r2SCAN+rVV10 with HSE06 band edges run on CdI2-type NiO2, O-site N finished: number of unpaired electrons per defect of charge +1 = 0.00, number of unpaired electrons per defect of charge 0 = 1, number of unpaired electrons per defect of charge -1 = 0.00